Simulation summary

compound, symmetry, case, experimental value, method, remark, result
amorphous TiO2, -, "S on Ti's site, mean over sites", -, DFT-r2SCAN, the same calculation in HSE06 failed its lab check; a learned potential made the glass, ε(+2/+1) − E_v 2.82 eV; ε(+1/0) − E_v 1.62 eV; ε(0/−1) − E_v 3.00 eV; ε(+2/0) − E_v 2.22 eV
zinc-blende GaAs, F-43m, Li on Ga's site, "GaAs (F-43m): defect level above the valence band = 0.05 eV (for Li, acceptor, second of two levels); GaAs (zincblende, F-43m): defect level above the valence band = 0.023 eV (for Li, acceptor), defect level above the valence band = 0.05 eV (for Li, acceptor)", r2SCAN with HSE06 band edges, further charges may be stable, ε(0/−1) − E_v 0.03 eV; E_c − ε(0/−1) 1.32 eV; ε(−1/−2) − E_v 0.12 eV; E_c − ε(−1/−2) 1.23 eV
AsGaSZn, R3m, S-site vacancy, -, DD-RSH-CAM, further charges may be stable, ε(+2/0) − E_v 0.58 eV; E_c − ε(+2/0) 1.61 eV; ε(0/−2) − E_v 1.85 eV; E_c − ε(0/−2) 0.35 eV
Zn2TeSe, I-42d, Li on Zn's site, -, r2SCAN+rVV10 with HSE06 band edges, -, ε(0/−1) − E_v 0.06 eV; E_c − ε(0/−1) 2.23 eV